Simulation summary

With DFT (r2SCAN), we obtain for Cu3Ag2Au4 (space group C2/m) an energy above hull of 49 meV/atom, a cohesive energy of 3.47 eV/atom, a states at Fermi level of 0.27 per eV per atom, an unenhanced Sommerfeld coefficient of 5.67 mJ/(mol K²), a density of 14.17 g/cm³ and a formation energy with spin-orbit coupling of -0.022 eV/atom. Calculations on La2MgAg4Sn3 (space group P-4m2) with DFT (r2SCAN) yield an energy above hull of 51 meV/atom, a cohesive energy of 3.55 eV/atom, a states at Fermi level of 0.37 per eV per atom, an unenhanced Sommerfeld coefficient of 8.7 mJ/(mol K²), a density of 7.47 g/cm³ and a formation energy with spin-orbit coupling of -0.468 eV/atom. With DFT (r2SCAN), we obtain for Y2IrAl4Ge2 (space group I4/mmm) an energy above hull of 0.0 meV/atom, a cohesive energy of 5.02 eV/atom, a states at Fermi level of 0.21 per eV per atom, an unenhanced Sommerfeld coefficient of 4.41 mJ/(mol K²), a density of 5.98 g/cm³ and a formation energy with spin-orbit coupling of -0.855 eV/atom. Calculations on Ti5MoRu4 (space group P4/mmm) with DFT (r2SCAN) yield an energy above hull of 25 meV/atom, a cohesive energy of 6.10 eV/atom, a states at Fermi level of 0.51 per eV per atom, an unenhanced Sommerfeld coefficient of 12.1 mJ/(mol K²) and a density of 8.37 g/cm³.